{"compound": "SnV2NbO8", "space_group": "Immm", "method": "r²SCAN", "remark": "another spin order may be lower", "net moment per formula unit [μB]": 3.0}
{"compound": "MgSc2Y6", "space_group": "P4_2/mnm", "method": "r²SCAN", "total magnetic moment [μB per formula unit]": 1.04}
{"compound": "Hf3O2S4", "space_group": "C2/m", "method": "r²SCAN+rVV10", "magnetic moment [μB/formula unit]": 0.00}
{"compound": "AgCo6", "space_group": "C2/m", "method": "r²SCAN", "remark": "another spin order may be lower", "magnetic moment [μB/formula unit]": 11.03}
{"compound": "CaLi2N2", "space_group": "I4/mmm", "method": "r²SCAN", "net moment [μB/formula unit]": 0.00}
{"compound": "δ-titanium(II) hydride", "space_group": "Fm-3m", "method": "LDA", "total spin moment [μB per formula unit]": 0.00}
{"compound": "Ni3As2Se2", "space_group": "P-3m1", "method": "r²SCAN", "magnetic moment [μB per formula unit]": 0.00}
{"compound": "Ga7Ru6Co3", "space_group": "P4/mmm", "method": "PBE", "net magnetic moment [μB/formula unit]": 0.00}
{"compound": "ZrY3O6", "space_group": "R-3", "method": "r²SCAN", "net magnetic moment [μB per formula unit]": 0.00}
{"compound": "BeO", "space_group": "P42/mnm", "method": "r²SCAN", "total spin moment [μB/formula unit]": 0.00}
{"compound": "Cd2GeSiP4", "space_group": "I-4", "method": "r²SCAN", "magnetic moment [μB/formula unit]": 0.00}
{"compound": "AgAlTe2", "space_group": "P-4m2", "method": "r²SCAN+rVV10", "net magnetic moment [μB per formula unit]": 0.00}